First-principles data

r2SCAN+rVV10 run on Rh2I5Cl (space group Cc, monoclinic) finished: unit cell volume = 992.3 Å³, number of formula units Z = 4, volume per atom = 31.01 Å³